Computed values

Task: estimate the r2SCAN result for K2Sr2Hg (I4/mmm, No. 139).
Answer: net moment 0.00 μB per atom

Q: What does r2SCAN+U give for RbMnCl4 (P2/c, No. 13)?
A: The net moment is 0.00 μB per atom.

Task: estimate the r2SCAN result for Pt2B (Pnnm, No. 58).
Answer: net moment 0.00 μB per atom

Task: estimate the r2SCAN+rVV10 result for RaPb2Cl6 (P-3m1, No. 164).
Answer: net moment 0.00 μB per atom

Task: estimate the r2SCAN result for Ba2PdAu (P21/m, No. 11).
Answer: net moment 0.00 μB per atom

Q: What does r2SCAN give for GdPdP (P63/mmc, No. 194)?
A: The net moment is 2.36 μB per atom.

Q: What does r2SCAN give for CsLaP4O12 (P21, No. 4)?
A: The net moment is 0.00 μB per atom.

Task: estimate the r2SCAN result for KScS2 (R-3m).
Answer: net moment 0.00 μB per atom